1. HfSc4N5 (I4/m, #87), spin-orbit: if heavy: the Boltzmann equation for a metal (on r2SCAN's electron-phonon coupling, with PBEsol's spin-orbit correction) phonon contribution to the electrical resistivity at 300 K at the r2SCAN level, with any spin-orbit coupling (SOC) correction included 11.12 uOhm cm, minimum over directions of the phonon-limited resistivity ρ at 300 K (r2SCAN, with SOC correction if any) 10.76 uOhm cm, ratio of worst-direction to best-direction resistivity in r2SCAN, after any SOC correction 1.05, conduction-electron mean free path at 300 K calculated with r2SCAN plus any correction for spin-orbit interaction 18.4 nm, τ_Drude (300 K, r2SCAN, SOC-corrected where applicable) 21.0 fs, r2SCAN resistivity of a square wire of width 8 nm at 300 K, including any spin-orbit correction 27.3 uOhm cm
2. Sn4PdNi2 (C2/m, #12), spin-orbit: if heavy: the Boltzmann equation for a metal (on r2SCAN's electron-phonon coupling, with PBEsol's spin-orbit correction) phonon contribution to the electrical resistivity at 300 K at the r2SCAN level, with any spin-orbit coupling (SOC) correction included 15.12 uOhm cm, phonon-limited resistivity along the most conductive direction at 300 K 10.60 uOhm cm, electrical resistivity anisotropy ratio (max/min) 2.50, conduction-electron mean free path at 300 K calculated with r2SCAN plus any correction for spin-orbit interaction 11.1 nm, τ_Drude (300 K, r2SCAN, SOC-corrected where applicable) 15.1 fs, r2SCAN resistivity of a square wire of width 8 nm at 300 K, including any spin-orbit correction 22.6 uOhm cm